First-principles data

## ε-tantalum nitride [P-62m, hexagonal]
DFT (PBEsol) results
cell volume (6 atoms): 67.26 Å³

## tetragonal HfFePd6 [P4/mmm, tetragonal]
r2SCAN+rVV10 results
cell volume: 119.5 Å³
number of formula units Z: 1
volume per atom: 14.94 Å³

## CaUPd6 [P4/mmm]
r2SCAN meta-GGA results
cell volume (Z = 1): 138.2 Å³

## diyttrium carbide electride [R-3m, rhombohedral]
r2SCAN meta-GGA results
conventional cell volume (hexagonal axes): 208.4 Å³
number of formula units Z: 3

## orthorhombic LaBC5 [Amm2, orthorhombic]
r2SCAN meta-GGA results
unit cell volume (Z = 2): 154.1 Å³

## orthorhombic MnRhNi6 [Fmmm, orthorhombic]
MACE-MPA-0 (machine-learned potential) results
unit cell volume: 374.7 Å³
number of formula units Z: 4

## trigonal NbMoSSe3 [P3m1, trigonal]
GFN1-xTB (tight binding) results
unit-cell volume (Z = 1): 109.2 Å³

## Ag4CuAuTa2Te8 [I-4m2]
DFT (PBEsol) results
unit cell volume (Z = 2): 957.8 Å³
volume per atom: 29.93 Å³

## trigonal PdTeSe [P3m1, trigonal]
PET-OMAD-S (machine-learned potential) results
cell volume: 63.92 Å³
number of formula units Z: 1

## hexagonal Mg5Zn [P-6m2, hexagonal]
r2SCAN meta-GGA results
volume of the conventional unit cell: 126.5 Å³
number of formula units Z: 1
volume per atom: 21.09 Å³

## CsCl-type cesium iodide
DFT (PBE) results
unit cell volume (Z = 1): 95.29 Å³
volume per atom: 47.65 Å³

## trigonal MgHg2Zn3O6 [P3m1, trigonal]
optPBE-vdW results
unit cell volume (12 atoms): 169.7 Å³

## Rb3K3Hg3Te2Se [Imm2]
r2SCAN meta-GGA results
unit-cell volume (24 atoms): 871.0 Å³
volume per atom: 36.29 Å³

## orthorhombic Rb2CaO2 [Pbcn, orthorhombic]
r2SCAN meta-GGA results
cell volume V (20 atoms): 444.0 Å³
volume per atom: 22.20 Å³

## rhombohedral RhTeS2 [R-3m, rhombohedral]
SevenNet-l3i5 (machine-learned potential) results
conventional cell volume (hexagonal axes): 266.9 Å³
number of formula units Z: 3

## tetragonal CaIn2Te4 [I422, tetragonal]
PET-OMat-S (machine-learned potential) results
unit cell volume: 490.0 Å³
number of formula units Z: 2

## NaY4Cu3W8O32 [C2]
HSE06 hybrid DFT results
cell volume V (96 atoms): 1201 Å³

## CGe3Si6 [Imm2]
r2SCAN meta-GGA results
volume of the unit cell (Z = 2): 377.5 Å³

## hexagonal LaRu3B2 [P6/mmm, hexagonal]
MS-B86bl results
unit cell volume: 81.03 Å³
number of formula units Z: 1

## tetragonal NbVPt3Zn [I4/mmm, tetragonal]
SevenNet-0 (machine-learned potential) results
volume of the conventional unit cell (24 atoms): 372.0 Å³

## orthorhombic tellurium dioxide (TeO2) [Fdd2, orthorhombic]
PET-OMat-S+D3(BJ) (machine-learned potential) results
remark: doubtful: it relaxed to a cell whose proportions differ from the given one's by over 8%
cell volume (Z = 8): 370.7 Å³

## Cu2Ag5 [C2/m]
DFT (PBEsol) results
volume of the unit cell: 213.1 Å³
number of atoms in the cell: 14
volume per atom: 15.22 Å³

## tetragonal SrLaNi4P4 [P4/nmm, tetragonal]
r2SCAN meta-GGA results
volume of the conventional unit cell: 328.6 Å³
number of formula units Z: 2
volume per atom: 16.43 Å³

## tetragonal ZnAl2SnP4 [I-4, tetragonal]
r2SCAN+rVV10 results
cell volume (Z = 2): 341.6 Å³